First-principles data

compound	symmetry	functional	cell volume V (10 atoms) [Å³]
Cu₅PdIn₂SnSb	Pm	r2SCAN	173.0